{"compound": "Ba3SrCd2S6", "space_group": "Cm, monoclinic", "method": "vdW-DF", "cell volume V [Å³]": 714.0, "number of formula units Z": 2, "volume per atom [Å³]": 29.75}
{"compound": "VPdS2", "space_group": "P-6m2, hexagonal", "method": "hybrid DFT (HSE06)", "cell volume V [Å³]": 62.27, "number of atoms in the cell": 4, "volume per atom [Å³]": 15.57}
{"compound": "Sc3NbMn4", "space_group": "Pmmm, orthorhombic", "method": "DFT-PBEsol", "cell volume V (8 atoms) [Å³]": 121.5}
{"compound": "SbVS4", "space_group": "P-6m2, hexagonal", "method": "rVV10", "cell volume V (Z = 1) [Å³]": 125.2}
{"compound": "Ga2Al2Sb3As", "space_group": "Fmm2, orthorhombic", "method": "DFT-PBE", "cell volume V [Å³]": 908.5, "number of atoms in the cell": 32}
{"compound": "MgNiMn3O8", "space_group": "Cm", "method": "DFT-PBE", "cell volume V (Z = 2) [Å³]": 266.5}
{"compound": "Zr3NbIn2C2", "space_group": "P3m1, trigonal", "method": "DFT-PBEsol", "cell volume V (8 atoms) [Å³]": 137.9}
{"compound": "BaGa3Ge", "space_group": "I4mm, tetragonal", "method": "DFT (r2SCAN)", "cell volume V [Å³]": 226.6, "number of atoms in the cell": 10}